Computed values

Compound, Space group, Method, Remark, Result
BiNb3(PO4)6, R3, r2SCAN meta-GGA, -, strongest Raman line 1249 cm-1; strongest Raman line percent of area 26; strongest Raman line efficiency 320 ×10⁻⁹ per cm per sr; total Raman efficiency 1200 ×10⁻⁹ per cm per sr; mean electronic permittivity 3.41
HgS₂O₇, "P2₁/c, monoclinic", r2SCAN meta-GGA, without LO-TO splitting, highest zone-center phonon frequency 1298 cm-1